DFT results

| Formula | Symmetry | Theory | Result |
|---|---|---|---|
| TlCaVO$_{4}$ | No. 11 | r2SCAN+rVV10 | hole effective mass m$_{h}$* at 16° from [001] 0.95 mₑ; hole effective mass at 16° from the normal to the bc plane 1.5 mₑ; hole effective mass along the b axis 2.7 mₑ |
| Y3AlS6 | Cmc21 | r2SCAN | m$_{h}$* along c 0.65 mₑ; hole eff. mass (a direction) 5.5 mₑ; hole effective mass along the b axis 31 mₑ |
| NaNpTiO$_{6}$ | No. 163 | r2SCAN | ab-plane hole mass 2.4 mₑ; m$_{h}$* along c 7.2 mₑ |
| RbNaIrCl6 | P312 | r2SCAN+rVV10 | ab-plane hole mass 7.2 mₑ; m$_{h}$* along c 17 mₑ |